Computed values

formula  method  remark  conduction band offset of the top layer with respect to the bottom layer [eV]
BN/InSe vdW heterojunction  r2SCAN+rVV10 with HSE06 band edges  -  3.02
BiClTe/MoTe2 vdW heterojunction  r2SCAN+rVV10 with HSE06 band edges  -  -0.736
SnS2/ZrNCl vdW heterojunction  r2SCAN+rVV10 with HSE06 band edges  -  -0.419
PtTe2 on Bi2Te3  r2SCAN+rVV10 with HSE06 band edges  unreliable, as it has next to no gap  1.03
WSeS/WSeTe vdW heterojunction  r2SCAN+rVV10 with HSE06 band edges  -  -0.763
W0.25Mo0.75Se2/GaS vdW heterojunction  r2SCAN+rVV10 with HSE06 band edges  -  -0.234
WTeSe on ZrNBr  r2SCAN+rVV10 with HSE06 band edges  -  0.539
WSTe/HfSeS vdW heterojunction  r2SCAN+rVV10 with HSE06 band edges  unreliable, as it has next to no gap  1.51
WSe2/MoTe2 vdW heterojunction  r2SCAN+rVV10 with HSE06 band edges  -  0.230
GeI2/PtO2 vdW heterojunction  r2SCAN+rVV10 with HSE06 band edges  -  1.06
WSeS/WS2 vdW heterojunction  r2SCAN+rVV10 with HSE06 band edges  -  -0.193
PdS2 on WS2  r2SCAN+rVV10 with HSE06 band edges  -  -0.190
YOBr/antimonene vdW heterojunction  r2SCAN+rVV10 with HSE06 band edges  -  1.22
WSe2/BiOBr vdW heterojunction  r2SCAN+rVV10 with HSE06 band edges  -  1.33
WSi2N4/ZrSSe vdW heterojunction  r2SCAN+rVV10 with HSE06 band edges  -  2.00
SbI3/HfSSe vdW heterojunction  r2SCAN+rVV10 with HSE06 band edges  -  0.740
WS2/HfSSe vdW heterojunction  r2SCAN+rVV10 with HSE06 band edges  -  0.972